Simulation summary

Q: What does r²SCAN+rVV10 give for triclinic C40H32N2O4 (space group P-1, triclinic)?
A: The ΔE(VB1–VB2) is 0.02 eV.